First-principles data

Compound; Space group; Method; Bandgap calculated with spin–orbit coupling (SOC) [eV]
Y2Ta2C3; No. 12; DFT-r2SCAN; 0.00